First-principles data

1. SrLaScO4 (Cmc21, orthorhombic): r2SCAN largest electrons' part of the Pockels coefficient 0.34 pm/V